DFT results

At the r2SCAN level, Ca2CuGa6 in P-3m1 shows a distance to the convex hull of 81 meV/atom, an atomization energy per atom of 3.17 eV/atom, a density of states at the Fermi level of 0.40 per eV per atom, an unrenormalised electronic heat capacity coefficient of 8.46 mJ/(mol K²) and a D_calc of 5.52 g/cm3. At the r2SCAN level, Ce2PrNd3N6 in C2/m shows a distance to the convex hull of 1 meV/atom, a density of states at the Fermi level of 0.43 per eV per atom, an unrenormalised electronic heat capacity coefficient of 12.0 mJ/(mol K²), a D_calc of 7.69 g/cm3 and a total magnetic moment without the 4f contributions of Pr and Nd of 0.00 μB per formula unit. According to r2SCAN, CaPt4Zn4 in P42/nmc has a distance to the convex hull of 100 meV/atom, an atomization energy per atom of 4.04 eV/atom, a density of states at the Fermi level of 0.35 per eV per atom, an unrenormalised electronic heat capacity coefficient of 7.38 mJ/(mol K²), a D_calc of 11.66 g/cm3 and a formation enthalpy with spin-orbit coupling of -0.602 eV/atom. According to r²SCAN+U+rVV10, Rb2CuMnBr6 in I4/mmm has a distance to the convex hull of 19 meV/atom, a density of states at the Fermi level of 0.05 per eV per atom, an unrenormalised electronic heat capacity coefficient of 1.1 mJ/(mol K²) and a D_calc of 4.45 g/cm3. According to r2SCAN, V2RuPt in Cmmm has a distance to the convex hull of 41 meV/atom, an atomization energy per atom of 5.79 eV/atom, a density of states at the Fermi level of 0.57 per eV per atom, an unrenormalised electronic heat capacity coefficient of 5.40 mJ/(mol K²), a D_calc of 11.98 g/cm3 and a formation enthalpy with spin-orbit coupling of -0.465 eV/atom. At the r2SCAN level, Pd2Pt3Cu3 in C2/m shows a distance to the convex hull of 34 meV/atom, an atomization energy per atom of 4.72 eV/atom, a density of states at the Fermi level of 0.82 per eV per atom, an unrenormalised electronic heat capacity coefficient of 15.52 mJ/(mol K²), a D_calc of 14.71 g/cm3 and a formation enthalpy with spin-orbit coupling of -0.105 eV/atom. According to r²SCAN+rVV10, Y2InTe4 in C2/m has a distance to the convex hull of 95 meV/atom, an atomization energy per atom of 4.28 eV/atom, a density of states at the Fermi level of 0.33 per eV per atom, an unrenormalised electronic heat capacity coefficient of 5.46 mJ/(mol K²), a D_calc of 5.65 g/cm3 and a formation enthalpy with spin-orbit coupling of -1.226 eV/atom. At the r2SCAN level, CaLaPtZn in Amm2 shows a distance to the convex hull of 16 meV/atom, an atomization energy per atom of 4.06 eV/atom, a density of states at the Fermi level of 0.55 per eV per atom, an unrenormalised electronic heat capacity coefficient of 5.16 mJ/(mol K²), a D_calc of 7.20 g/cm3 and a formation enthalpy with spin-orbit coupling of -0.748 eV/atom. According to r2SCAN, ScCoNiSi2 in I-4m2 has a distance to the convex hull of 1 meV/atom, an atomization energy per atom of 5.31 eV/atom, a density of states at the Fermi level of 0.42 per eV per atom, an unrenormalised electronic heat capacity coefficient of 4.95 mJ/(mol K²) and a D_calc of 5.32 g/cm3. According to r2SCAN, Ta6Nb in R-3 has a distance to the convex hull of 7 meV/atom, an atomization energy per atom of 7.74 eV/atom, a density of states at the Fermi level of 1.24 per eV per atom, an unrenormalised electronic heat capacity coefficient of 20.44 mJ/(mol K²), a D_calc of 15.49 g/cm3 and a formation enthalpy with spin-orbit coupling of -0.003 eV/atom. At the r2SCAN level, Ni4Cu3Zn2 in C2/m shows a distance to the convex hull of 34 meV/atom, an atomization energy per atom of 3.77 eV/atom, a density of states at the Fermi level of 0.48 per eV per atom, an unrenormalised electronic heat capacity coefficient of 10.08 mJ/(mol K²) and a D_calc of 9.13 g/cm3. According to r2SCAN, Eu3Pt7B2 in R-3m has a distance to the convex hull of 0.0 meV/atom, an atomization energy per atom of 5.82 eV/atom, a density of states at the Fermi level of 0.56 per eV per atom, an unrenormalised electronic heat capacity coefficient of 15.7 mJ/(mol K²), a D_calc of 14.99 g/cm3 and a formation enthalpy with spin-orbit coupling of -0.907 eV/atom. According to r2SCAN, LuNiGe in Pnma has a distance to the convex hull of 0.0 meV/atom, an atomization energy per atom of 5.12 eV/atom, a density of states at the Fermi level of 0.45 per eV per atom, an unrenormalised electronic heat capacity coefficient of 3.21 mJ/(mol K²) and a D_calc of 10.22 g/cm3. At the r2SCAN level, CrNi9Zn2 in P4/mmm shows a distance to the convex hull of 6 meV/atom, an atomization energy per atom of 4.10 eV/atom, a density of states at the Fermi level of 0.70 per eV per atom, an unrenormalised electronic heat capacity coefficient of 19.9 mJ/(mol K²) and a D_calc of 8.97 g/cm3. At the r2SCAN level, Pd2Pt2Cu5 in P-1 shows a distance to the convex hull of 27 meV/atom, an atomization energy per atom of 4.46 eV/atom, a density of states at the Fermi level of 0.41 per eV per atom, an unrenormalised electronic heat capacity coefficient of 8.73 mJ/(mol K²), a D_calc of 12.84 g/cm3 and a formation enthalpy with spin-orbit coupling of -0.117 eV/atom. According to r2SCAN, InGa6 in P4/nbm has a distance to the convex hull of 75 meV/atom, an atomization energy per atom of 2.70 eV/atom, a density of states at the Fermi level of 0.43 per eV per atom, an unrenormalised electronic heat capacity coefficient of 7.14 mJ/(mol K²) and a D_calc of 6.46 g/cm3. According to r2SCAN, Ca2Pd3Sb in R-3m has a distance to the convex hull of 39 meV/atom, an atomization energy per atom of 3.99 eV/atom, a density of states at the Fermi level of 0.41 per eV per atom, an unrenormalised electronic heat capacity coefficient of 5.82 mJ/(mol K²), a D_calc of 7.13 g/cm3 and a formation enthalpy with spin-orbit coupling of -0.820 eV/atom. At the r2SCAN level, BaPd4In2 in I4/mcm shows a distance to the convex hull of 13 meV/atom, an atomization energy per atom of 3.96 eV/atom, a density of states at the Fermi level of 0.50 per eV per atom, an unrenormalised electronic heat capacity coefficient of 8.26 mJ/(mol K²) and a D_calc of 8.98 g/cm3. At the r2SCAN level, Hf6CuSn2 in P-62m shows a distance to the convex hull of 0.0 meV/atom, an atomization energy per atom of 5.72 eV/atom, a density of states at the Fermi level of 0.70 per eV per atom, an unrenormalised electronic heat capacity coefficient of 14.76 mJ/(mol K²), a D_calc of 12.11 g/cm3 and a formation enthalpy with spin-orbit coupling of -0.320 eV/atom. According to r2SCAN, La8IrIn3 in P63mc has a distance to the convex hull of 0.0 meV/atom, an atomization energy per atom of 4.39 eV/atom, a density of states at the Fermi level of 0.38 per eV per atom, an unrenormalised electronic heat capacity coefficient of 10.7 mJ/(mol K²), a D_calc of 7.11 g/cm3 and a formation enthalpy with spin-orbit coupling of -0.574 eV/atom. According to r2SCAN, Fe3Ni3Pt2 in Pmmm has a distance to the convex hull of 0.0 meV/atom, an atomization energy per atom of 5.16 eV/atom, a density of states at the Fermi level of 0.46 per eV per atom, an unrenormalised electronic heat capacity coefficient of 8.56 mJ/(mol K²), a D_calc of 12.23 g/cm3 and a formation enthalpy with spin-orbit coupling of -0.240 eV/atom. At the r2SCAN level, Nb3Cu3C in Fd-3m shows a distance to the convex hull of 41 meV/atom, an atomization energy per atom of 5.73 eV/atom, a density of states at the Fermi level of 0.50 per eV per atom, an unrenormalised electronic heat capacity coefficient of 8.26 mJ/(mol K²) and a D_calc of 8.36 g/cm3. According to r2SCAN, Cu2ZnSbS4 in I-42m has a distance to the convex hull of 101 meV/atom, an atomization energy per atom of 3.35 eV/atom, a density of states at the Fermi level of 0.41 per eV per atom, an unrenormalised electronic heat capacity coefficient of 7.76 mJ/(mol K²), a D_calc of 4.49 g/cm3 and a formation enthalpy with spin-orbit coupling of -0.393 eV/atom. According to r2SCAN, Y2MgAl2 in Cmmm has a distance to the convex hull of 19 meV/atom, an atomization energy per atom of 3.82 eV/atom, a density of states at the Fermi level of 0.70 per eV per atom, an unrenormalised electronic heat capacity coefficient of 8.25 mJ/(mol K²) and a D_calc of 3.54 g/cm3. At the r2SCAN level, AgPdTeO6 in P-31c shows a distance to the convex hull of 4 meV/atom, an atomization energy per atom of 3.56 eV/atom, a density of states at the Fermi level of 0.32 per eV per atom, an unrenormalised electronic heat capacity coefficient of 6.66 mJ/(mol K²), a D_calc of 6.60 g/cm3 and a formation enthalpy with spin-orbit coupling of -0.633 eV/atom. At the r2SCAN level, Ba2Pt5Si in I4mm shows a distance to the convex hull of 99 meV/atom, an atomization energy per atom of 5.44 eV/atom, a density of states at the Fermi level of 0.33 per eV per atom, an unrenormalised electronic heat capacity coefficient of 6.24 mJ/(mol K²), a D_calc of 11.66 g/cm3 and a formation enthalpy with spin-orbit coupling of -0.748 eV/atom. At the r2SCAN level, MnAg7 in Fm-3m shows a distance to the convex hull of 42 meV/atom, an atomization energy per atom of 2.88 eV/atom, a density of states at the Fermi level of 0.33 per eV per atom, an unrenormalised electronic heat capacity coefficient of 6.32 mJ/(mol K²) and a D_calc of 9.79 g/cm3. At the r2SCAN level, La2Rh3PtGa4 in P-4m2 shows a distance to the convex hull of 43 meV/atom, an atomization energy per atom of 5.04 eV/atom, a density of states at the Fermi level of 0.50 per eV per atom, an unrenormalised electronic heat capacity coefficient of 11.9 mJ/(mol K²), a D_calc of 9.31 g/cm3 and a formation enthalpy with spin-orbit coupling of -0.915 eV/atom. At the r2SCAN level, NbNi9Ge2 in P4/mmm shows a distance to the convex hull of 9 meV/atom, an atomization energy per atom of 4.92 eV/atom, a density of states at the Fermi level of 0.33 per eV per atom, an unrenormalised electronic heat capacity coefficient of 9.5 mJ/(mol K²) and a D_calc of 9.32 g/cm3. At the r2SCAN level, Y2IrAu3Ga4 in P-4m2 shows a distance to the convex hull of 67 meV/atom, an atomization energy per atom of 4.38 eV/atom, a density of states at the Fermi level of 0.43 per eV per atom, an unrenormalised electronic heat capacity coefficient of 10.1 mJ/(mol K²), a D_calc of 10.89 g/cm3 and a formation enthalpy with spin-orbit coupling of -0.708 eV/atom. According to r2SCAN, Zr2FeCo in Fm-3m has a distance to the convex hull of 48 meV/atom, an atomization energy per atom of 5.38 eV/atom, a density of states at the Fermi level of 0.49 per eV per atom, an unrenormalised electronic heat capacity coefficient of 4.56 mJ/(mol K²) and a D_calc of 7.53 g/cm3. At the r2SCAN level, CoAlAm3S7 in P63 shows a distance to the convex hull of 28 meV/atom, an atomization energy per atom of 4.58 eV/atom, a density of states at the Fermi level of 0.62 per eV per atom, an unrenormalised electronic heat capacity coefficient of 17.5 mJ/(mol K²), a D_calc of 6.72 g/cm3 and a formation enthalpy with spin-orbit coupling of -1.618 eV/atom.